First-principles data

According to mBEEF, Ag substituting for Ca in CaMnC2O6 [R-3] (1 in 4) has a M_tot per cell of 19 μB and a largest on-site spin moment of 4.580 μB.